First-principles data

Task: estimate the HSE06 result for AlCd2KS4 [I-42m, No. 121].
Answer: computed minimum vertical band gap 2.596 eV and directionally averaged hole effective mass (harmonic mean) 1.148 m0